Computed values

| Compound | Symmetry | Theory | Remark | Result |
|---|---|---|---|---|
| Ge2BiSbSe5 | Cm | DFT-PBEsol | - | unit cell volume (18 atoms) 465.3 Å³; volume per atom 25.85 Å³ |
| FeCo3 | Pmmm | EAM (force field) | - | unit cell volume 44.92 Å³; number of atoms in the cell 4 |
| O12Ti3Y4 | No. 148 | MACE-MPA-0 (machine-learned potential) | - | cell volume V (hexagonal axes, 57 atoms) 663.9 Å³; volume per atom 11.65 Å³ |
| OsP4 | C2221 | DFT-PBEsol | - | volume of the conventional unit cell 308.2 Å³; number of atoms in the cell 20 |
| C7H10ClN3O3S | No. 2 | r2SCAN+rVV10 | - | volume of the conventional unit cell (50 atoms) 516.5 Å³ |
| CdEu | No. 221 | DFT (r2SCAN) | - | unit cell volume 59.64 Å³; number of formula units Z 1 |
| As2AuIn | No. 12 | DFT-PBEsol | - | unit cell volume 172.5 Å³; number of formula units Z 2 |
| cubic CuIr2S4 | - | DFT (r2SCAN) | - | volume of the conventional unit cell 957.6 Å³; number of formula units Z 8; volume per atom 17.10 Å³ |
| Ca3O12W2Zn3 | No. 230 | DFT (r2SCAN) | - | cell volume V 1965 Å³; number of atoms in the cell 160 |
| CrP2 | No. 187 | vdW-DF | - | cell volume 45.97 Å³; number of atoms in the cell 3 |
| AlCu3Ir4 | No. 139 | PET-OMAD-S (machine-learned potential) | - | unit cell volume 205.1 Å³; number of formula units Z 2; volume per atom 12.82 Å³ |
| Ce5LaN6 | No. 12 | DFT (r2SCAN) | - | volume of the conventional unit cell 400.8 Å³; number of formula units Z 2; volume per atom 16.70 Å³ |
| wurtzite CdTe | No. 186 | SevenNet-0 (machine-learned potential) | - | unit-cell volume (Z = 2) 145.7 Å³ |
| Al7Pd4Y3 | No. 12 | DFT (r2SCAN) | - | volume of the conventional unit cell 512.7 Å³; number of atoms in the cell 28 |
| NbS8V3 | No. 12 | DFT (r2SCAN) | doubtful | volume of the unit cell (24 atoms) 423.0 Å³ |
| CeTc2 | No. 227 | DFT-PBE | - | unit cell volume (24 atoms) 448.3 Å³; volume per atom 18.68 Å³ |
| Mn2P2Sr | No. 164 | DFT-PBEsol | - | cell volume V 86.61 Å³; number of formula units Z 1; volume per atom 17.32 Å³ |
| InGa3O6 | R3 | DFT (r2SCAN) | - | volume of the conventional unit cell (hexagonal axes) 310.4 Å³; number of formula units Z 3; volume per atom 10.35 Å³ |
| Mn3CoP4 | Pm | DFT (r2SCAN) | - | unit-cell volume 96.72 Å³; number of atoms in the cell 8; volume per atom 12.09 Å³ |
| Cd2O4Sn | No. 70 | SG4 | - | unit cell volume (56 atoms) 810.7 Å³ |
| CdGa4Sb4Se | No. 160 | DFT (r2SCAN) | - | unit cell volume (hexagonal axes, 30 atoms) 865.8 Å³; volume per atom 28.86 Å³ |
| Mg4O6SnZn | No. 12 | DFT (r2SCAN) | - | unit cell volume (Z = 2) 254.2 Å³ |
| C6Si5Sn | No. 8 | PET-OMat-S (machine-learned potential) | - | conventional cell volume 272.4 Å³; number of formula units Z 2; volume per atom 11.35 Å³ |
| zincblende GaP | No. 216 | r2SCANh | - | unit cell volume 161.7 Å³; number of atoms in the cell 8 |